DFT results

Formula; Space group; Functional; Result
AgCuHgSiSe4; I-4; r²SCAN; "unit cell volume 385.7 Å³; number of formula units Z 2"
trirutile-type magnesium ditantalate; -; PBEsol; cell volume V (Z = 2) 205.0 Å³
Cd₃Ga₃Sb₃SeS₂; Cm, #8; SevenNet-0 (machine-learned potential); "volume of the conventional unit cell (24 atoms) 693.4 Å³; volume per atom 28.89 Å³"
Ag₂HgSiS₂Se₂; C2, #5; vdW-DF2; "volume of the unit cell (Z = 2) 432.5 Å³; volume per atom 27.03 Å³"
Cu3CdZnIn; Pmma; r²SCAN; cell volume (Z = 2) 178.3 Å³
Sc₂RuAg; Fm3̄m, #225; r²SCAN; unit cell volume (16 atoms) 285.1 Å³
wurtzite gallium monophosphide; -; PET-OMAD-S (machine-learned potential); "unit cell volume 80.43 Å³; number of formula units Z 2"
silicon(IV) oxide; P1, #1; r2SCAN+D3(BJ)-ATM; "cell volume V 202.6 Å³; number of atoms in the cell 12; volume per atom 16.89 Å³"
Na₃TlF₆; Fm3̄m, #225; SCAN; "unit cell volume (40 atoms) 627.5 Å³; volume per atom 15.69 Å³"
B₆PN₃Sb₂; P3m1, #156; PET-OMat-S (machine-learned potential); "volume of the conventional unit cell 129.6 Å³; number of formula units Z 1"
KHgBiBr₃Cl₃; P1, #1; r²SCAN; "unit cell volume 312.6 Å³; number of atoms in the cell 9"
KNa₂Au₃SbP; R3m, #160; SOGGA; "unit cell volume (hexagonal axes) 572.1 Å³; number of atoms in the cell 24"